[SevenNet-0 (machine-learned potential)] lithium tantalum niobium oxide (Li2TaNbO6) (space group R-3, No. 148): unit cell volume (hexagonal axes) = 330.0 Å³, number of formula units Z = 3
[PBE0] barium pyroarsenate (Ba2As2O7) (space group P-1, No. 2): unit cell volume (44 atoms) = 748.0 Å³
[SCAN] vacancy-ordered double perovskite rubidium hexachlorotitanate(IV) (space group Fm-3m, No. 225): unit cell volume (36 atoms) = 982.4 Å³
[SevenNet-l3i5 (machine-learned potential)] Cs2KZrOF5 (space group I4mm): unit cell volume = 425.3 Å³, number of atoms in the cell = 20
[r2SCAN+rVV10] lithium barium silver antimonide (LiBa2Ag3Sb4) (space group P-4m2, No. 115): unit cell volume (10 atoms) = 267.1 Å³
[DFT-r2SCAN] B20 PtAl: unit cell volume (8 atoms) = 116.1 Å³, volume per atom = 14.51 Å³
[DFT-HSE06] Pt-Ga compound Pt3Ga (space group Fmmm, No. 69): unit cell volume (Z = 4) = 240.3 Å³
[DFT-r2SCAN] BeCN2 (space group R-3m, No. 166): unit cell volume (hexagonal axes, Z = 3) = 154.7 Å³, volume per atom = 12.89 Å³
[r2SCAN+U] magnesium iron oxide (Mg3FeO4) (space group Fmmm, No. 69): unit cell volume = 306.2 Å³, number of atoms in the cell = 32
[DFT-r2SCAN] K2HgBr2Cl2 (space group C2/m): unit cell volume = 444.0 Å³, number of atoms in the cell = 14
[MACE-MPA-0 (machine-learned potential)] SnZnS2 (space group R-3m): unit cell volume (hexagonal axes) = 246.7 Å³, number of atoms in the cell = 12, volume per atom = 20.56 Å³
[HSEsol] potassium sodium aluminum telluride (K4NaAl5Te10) (space group I-4, No. 82): unit cell volume (80 atoms) = 2770 Å³
[PET-OMAD-S (machine-learned potential)] Ti-Mo compound Ti4Mo (space group C2/m, No. 12): unit cell volume (10 atoms) = 160.9 Å³
[PET-MAD-S 1.6 (machine-learned potential)] cubic zinc telluride: unit cell volume (8 atoms) = 228.2 Å³
[r2SCAN+rVV10] Ta-Nb-Co-Al compound TaNbCo4Al6 (space group I4/mmm, No. 139): unit cell volume = 310.0 Å³, number of atoms in the cell = 24, volume per atom = 12.92 Å³
[r2SCAN+D3(BJ)] ScGeSe3 (space group R-3, No. 148): unit cell volume (hexagonal axes, Z = 6) = 742.6 Å³
[MACE-MPA-0 (machine-learned potential)] indium gallium nitride (InGaN2) (space group Cm, No. 8): unit cell volume = 220.2 Å³, number of formula units Z = 4, volume per atom = 13.76 Å³
[r2SCAN+rVV10] isoferroplatinum (FePt3): unit cell volume (Z = 1) = 57.96 Å³
[PET-OMAD-S (machine-learned potential)] GeSc2Te4 (space group I-4m2, No. 119): unit cell volume = 391.8 Å³, number of formula units Z = 2
[TM] zirconium tantalum carbide (ZrTa2C3) (space group Immm, No. 71): unit cell volume = 138.7 Å³, number of formula units Z = 2
[DFT-r2SCAN] NbMoCN (space group P3m1, No. 156): unit cell volume = 41.88 Å³, number of atoms in the cell = 4
[DFT (LDA)] B2 RuGa: unit cell volume = 26.10 Å³, number of formula units Z = 1
[DFT-r2SCAN] CdBiO2Cl (space group P2_1/m, No. 11): unit cell volume = 190.2 Å³, number of atoms in the cell = 10, volume per atom = 19.02 Å³
[DFT-PBEsol] nickel tin antimonide (NiSnSb2) (space group P3m1, No. 156): unit cell volume (Z = 1) = 109.7 Å³
[DFT-PBEsol] Al3MoRu2 (space group P4/mmm): unit cell volume = 82.59 Å³, number of formula units Z = 1
[DFT-PBEsol] wurtzite cadmium(II) selenide: unit cell volume = 112.6 Å³, number of formula units Z = 2
[SevenNet-0 (machine-learned potential)] titanium vanadium oxide (TiV3O8) (space group Immm, No. 71): unit cell volume (24 atoms) = 250.7 Å³, volume per atom = 10.45 Å³
[DFT-r2SCAN] magnesium mercury sulfide (MgHgS2) (space group R-3m, No. 166): unit cell volume (hexagonal axes) = 289.6 Å³, number of formula units Z = 3, volume per atom = 24.13 Å³
[PET-OMat-S (machine-learned potential)] Ru-Ir compound RuIr2 (space group P-3m1, No. 164): unit cell volume (Z = 1) = 42.79 Å³
[DFT-HSE06] copper magnesium indium telluride (CuMgInTe3) (space group C222_1, No. 20): unit cell volume (Z = 4) = 758.4 Å³
[DFT-r2SCAN] sodium magnesium chromium oxide (Na4MgCr3O12) (space group Ia-3, No. 206): unit cell volume (Z = 8) = 1974 Å³, volume per atom = 12.34 Å³
[DFT-HSE06] TlAsO3 (space group P-31m, No. 162): unit cell volume = 212.2 Å³, number of atoms in the cell = 10